At the r²SCAN+U level, a neutral vacant O site in sarcopside-type nickel phosphate (Wyckoff position 4e at (0.45, 0.7, 0.83), O-rich limit) shows a net moment change of 0.0 μ_B.
At the r²SCAN level, B2 YIn (Pm-3m) shows a ⟨q_Bader⟩(Y) of 1.40 e and a ⟨q_Bader⟩(In) of -1.40 e.
According to r²SCAN, La3CoZn (#12) has a La–Co nearest-neighbor distance of 2.43 Å and a shortest Zn–Zn distance of 2.50 Å.
At the HSE06 level, KNiGaF6 (#149) (spiral order, spins rotating in 120° steps) shows a total magnetic moment per atom of 0.00 μB per atom.